[r²SCAN] PaPtGe (space group #216): net magnetization = 0.30 Bohr magnetons per atom
[PBE0] KMg(CO3)(HCO3) (space group #1): net magnetization = 0.00 Bohr magnetons per atom
[r²SCAN] Cs4Hg2Pb9 (space group #107): net magnetization = 0.00 Bohr magnetons per atom
[r²SCAN+D4] SiH3F (space group #62): net magnetization = 0.00 Bohr magnetons per atom
[GGA-PBE] B3AsO6 (space group #5): net magnetization = 0.00 Bohr magnetons per atom
[r²SCAN] Sr2MgCd2 (space group #12): net magnetization = 0.00 Bohr magnetons per atom
[r²SCAN] Th2Ir3Al9 (space group #63): net magnetization = 0.00 Bohr magnetons per atom
[r²SCAN] ZrZnGa2 (space group #131): net magnetization = 0.00 Bohr magnetons per atom
[r²SCAN] TlSbS2 (space group P21): net magnetization = 0.00 Bohr magnetons per atom
[r²SCAN] Eu2Ir5P2 (space group #166): net magnetization = 1.48 Bohr magnetons per atom
[r²SCAN+rVV10] La2MnVO6 (space group #148): net magnetization = 0.60 Bohr magnetons per atom
[GGA-PBEsol] NH4LiCl2 (space group #33): net magnetization = 0.00 Bohr magnetons per atom
[r²SCAN+rVV10] Y2Ni2I (space group #194) (remark: the magnetic order is undecided): net magnetization = 0.03 Bohr magnetons per atom
[r²SCAN] KBi2VO6 (space group R3): net magnetization = 0.00 Bohr magnetons per atom
[r²SCAN] K3AlO3 (space group C2/m): net magnetization = 0.00 Bohr magnetons per atom
[r²SCAN] GdC4 (space group #14): net magnetization = 0.00 Bohr magnetons per atom